Task: estimate the HSE06 hybrid DFT result for the (100) surface of intermetallic Zr₆AuAg (space group I4/mmm, No. 139) (6.7 Å thick film).
Answer: WF 3.80 eV

Q: What does r2SCAN+rVV10 give for PdSBrCl (space group P-1, No. 2)?
A: The effective electron mass at 13° to the [1−10] direction is 0.55 m0, the electron effective mass at 6° from the c axis is 1.6 m0 and the electron effective mass along a direction 26° from [100] is 8.6 m0.

Task: estimate the MACE-MPA-0 (machine-learned potential) result for the rhenium molybdenum oxide Re₃MoO₁₂ (space group Pmmm, No. 47) (remark: without LO-TO splitting).
Answer: highest phonon wavenumber at q = 0 (without LO–TO splitting) 839 cm^-1

Q: What does r2SCAN meta-GGA give for the copper tin sulfide Cu₄Sn₂S₅ (space group R-3m, No. 166)?
A: The interband imaginary permittivity ε″ at 0.5 eV is 32, the interband imaginary permittivity ε″ at 0.75 eV is 18, the interband imaginary permittivity ε″ at 1 eV is 7.9, the interband imaginary permittivity ε″ at 1.25 eV is 9.5, the interband imaginary permittivity ε″ at 1.5 eV is 5.4 and the interband imaginary permittivity ε″ at 2 eV is 6.6.

Q: What does r2SCAN meta-GGA give for Cs2AuBr7 (space group I4/mmm)?
A: The formation energy per atom is -1.12 eV atom⁻¹.

Task: estimate the HSE06 hybrid DFT result for Ag₃TeSe₃Cl (space group R3m, No. 160).
Answer: theoretical smallest direct gap 2.04 eV, theoretical SOC-corrected band gap 1.80 eV and theoretical lowest direct bandgap including spin-orbit interaction 1.99 eV

Task: estimate the HSEsol result for the calcium lanthanum selenide CaLa₂Se₄ (space group I-42d, No. 122).
Answer: cell volume per atom 25.5 Å3/atom

Q: What does AM05 give for the sodium tin fluoride Na₂SnF₆ (space group P-31m, No. 162)?
A: The CBM effective mass is 0.68 m0.

Q: What does r2SCAN meta-GGA give for intermetallic Y₃PdPt₂In₃ (space group P-62m, No. 189)?
A: The real part of the dielectric constant at a wavelength of 633 nm is 3.9 and the imaginary dielectric function ε_2(633 nm) is 17.

Task: estimate the r2SCAN meta-GGA result for CaNiAl9 (space group P63/mmc).
Answer: per-axis rms displacement of Ca atoms from equilibrium at 0 K 0.064 Å, per-axis rms displacement of Ni atoms from equilibrium at 0 K 0.042 Å and per-axis rms displacement of Al atoms from equilibrium at 0 K 0.055 Å

Q: What does r2SCAN meta-GGA give for NaCuHfSe₂S (space group Cmcm, No. 63)?
A: The mean atoms-in-molecules (AIM) basin volume for Na is 10.0 Å³, the mean atoms-in-molecules (AIM) basin volume for Cu is 12.9 Å³, the mean atoms-in-molecules (AIM) basin volume for Hf is 12.8 Å³, the mean atoms-in-molecules (AIM) basin volume for Se is 31.8 Å³ and the mean atoms-in-molecules (AIM) basin volume for S is 25.7 Å³.

Task: estimate the r2SCAN meta-GGA result for HfVCAs (space group P-3m1, No. 164).
Answer: real part of the dielectric constant at a wavelength of 633 nm -0.31 and imaginary dielectric function ε_2(633 nm) 19

Task: estimate the r2SCAN with HSE06 band edges result for a Zn antisite on the S site (ZnS) in zinc beryllium sulfide ZnBe₂S₃ (space group Fdd2, No. 43) (16b site (0.02, 0.08, 0.62), under growth conditions most favorable to the defect).
Answer: E_f(q = +2, E_F = E_VBM) -0.45 eV, E_f(q = +1, E_F = E_VBM) 1.52 eV, E_f(q = 0, E_F = E_VBM) 4.03 eV, E_f(q = -1, E_F = E_VBM) 7.26 eV, E_f(q = -2, E_F = E_VBM) 11.57 eV and E_f(q = -3, E_F = E_VBM) 15.76 eV

Q: What does r2SCAN meta-GGA give for the barium titanium platinum oxide Ba₂TiPtO₆ (space group Fm-3m, No. 225) (using the Ba₂ZrPtO₆ cell parameters)?
A: The mean nearest-neighbour distance is 2.207 Å and the average Ti-site bond length (6 nearest neighbors) is 2.024 Å.

Q: What does HSE06 hybrid DFT give for pyrochlore Pm₂Hf₂O₇ (remark: 4f levels left out)?
A: The theoretical VBM–CBM gap is 5.37 eV.

Task: estimate the HSE06 hybrid DFT result for the O 1s core level of scheelite-type SrMoO4 (space group I41/a).
Answer: BE relative to the VBM 526.53 eV

Q: What does r2SCAN and HSE06 give for LiSm2OsO6 (space group P21/c)?
A: The low-frequency dielectric constant is 18.2.

Task: estimate the r2SCAN meta-GGA result for NiZrSe2 (space group P2/m).
Answer: perceptual lightness L* 70, colour parameter a* 4, CIE b* -2 and C* (CIELAB color) 4

Q: What does r2SCAN+U shifted to the HSE06 gap give for the lanthanum cobalt palladium oxide La₂CoPdO₆ (space group P2₁/c, No. 14)?
A: The theoretical energy difference ΔE (absorption onset minus band gap) is 0.29 eV, the E_onset (direct absorption, α = 10/μm) is 2.70 eV, the α_dir(589 nm) is 0.00 per μm and the theoretical maximum power conversion efficiency of a 0.5 μm thick solar cell from direct absorption is 10.3 %.

Task: estimate the HSE06 hybrid DFT result for the potassium calcium zirconium oxide K₂CaZr₃O₈ (space group R3m, No. 160).
Answer: theoretical VBM–CBM gap 5.79 eV

Q: What does MACE-MPA-0 (machine-learned potential) give for the cobalt aluminum boride Co₃Al₂B₂ (space group Cmmm, No. 65)?
A: The bulk modulus K is 190 GPa.

Q: What does r2SCAN+rVV10 with HSE06 band edges give for a substitutional N impurity at the As site (NAs) in barium gallium arsenide BaGa₂As₂ (space group P2₁/c, No. 14) (4e site (0.29, 0.11, 0.97)) (remark: further charges may be stable)?
A: The 0–0 transition energy for hole capture starting from charge state -2 is 1.33 eV, the lattice reorganization energy λ (h⁺ capture, initial q = -2) is 0.37 eV, the average vibrational quantum for hole capture by a center of charge -2 is 20 meV, the lower-bound estimate of the Huang–Rhys parameter S for hole trapping in charge state -2 is 18.7, the classical activation energy for non-radiative capture of a hole by the defect with charge -2 is 0.61 eV and the peak photon energy emitted if hole capture by the -2 charge state is radiative is 0.95 eV.

Task: estimate the r2SCAN+rVV10 result for C₁₆H₁₂Br₂CuN₈ (space group P-1, No. 2).
Answer: onset of opposite-spin states below the top of the valence band 0.48 eV and spin splitting between the conduction band edges 1.26 eV

Task: estimate the r2SCAN+rVV10 result for CrSeBr (space group C2/m, No. 12).
Answer: formation energy per atom -1.05 eV atom⁻¹